Calculated properties

When β-beryllium is calculated with time-dependent LDA, the energy of the dominant peak in the electron energy-loss spectrum from time-dependent DFT is 18.8 eV.

We ran time-dependent LDA on orthorhombic TaCoP (Pnma) and found that its energy of the dominant peak in the electron energy-loss spectrum from time-dependent DFT is 23.9 eV.

We ran time-dependent r²SCAN on tetragonal Re2AlSi (P4/mmm) and found that its energy of the dominant peak in the electron energy-loss spectrum from time-dependent DFT is 23.6 eV.

We ran time-dependent r²SCAN on cubic URu3B (Pm-3m) and found that its energy of the dominant peak in the electron energy-loss spectrum from time-dependent DFT is 30.8 eV.

When trigonal BeP8 (P-31m) is calculated with time-dependent LDA, the energy of the dominant peak in the electron energy-loss spectrum from time-dependent DFT is 20.6 eV.

We ran time-dependent LDA on orthorhombic Mo3C2 (Pmn21) and found that its energy of the dominant peak in the electron energy-loss spectrum from time-dependent DFT is 26.2 eV.

We ran time-dependent LDA on tetragonal Ta4VC5 (I4/m) and found that its energy of the dominant peak in the electron energy-loss spectrum from time-dependent DFT is 26.0 eV.

We ran time-dependent r²SCAN on hexagonal PtB (platinum monoboride) (P63/mmc) and found that its energy of the dominant peak in the electron energy-loss spectrum from time-dependent DFT is 28.7 eV.